Simulation summary

compound	symmetry	case	functional	remark	result
a-Si0.47B0.29Al0.16Ge0.08Ox	-	-	r2SCAN+rVV10	a learned potential made the glass	k_min(300 K) in the Cahill-Pohl model 0.98 W/(m K); Cahill–Pohl κ_min in the high-temperature limit 1.1 W/(m K); longitudinal sound velocity v_l 5.38 km/s; transverse sound velocity 3.16 km/s
hexagonal La2Co2Cl	P-6m2, hexagonal	-	r²SCAN	-	unscreened plasma energy of the conduction electrons 2.16 eV; minimum unscreened ħω_p over polarizations 1.12 eV; position of the lowest plasmon resonance 9.30 eV; solar absorptance of an opaque sample 54 %; visible light transmittance of a 10 nm film 29 %; energy width ΔE of the hyperbolic window 0.00 eV
triclinic AsTeS2	P1, triclinic	p-type conduction	r2SCAN with spin–orbit coupling	The undoped crystal's own electrons and holes change the coefficient by 10 μV/K or more up to 10¹⁸ per cm³ at 900 K, and the second set's often at heavier doping and lower temperature too. Those values hang on the gap, and on giving electrons and holes the same relaxation time. r2SCAN usually makes a gap too narrow. HSE06 gives these bands a gap of 1.45 eV	Seebeck coefficient at 300 K and a carrier concentration of 1e+18 cm⁻³ 580 uV/K; Seebeck coefficient at 300 K and a carrier concentration of 1e+19 cm⁻³ 383 uV/K; Seebeck coefficient at 300 K and a carrier concentration of 1e+20 cm⁻³ 198 uV/K; Seebeck coefficient at 300 K and a carrier concentration of 1e+21 cm⁻³ 54 uV/K
orthorhombic Ag2GaCrF8	Cmmm, orthorhombic	-	r2SCAN+U	-	distance to the convex hull 64 meV/atom; density 4.80 g/cm3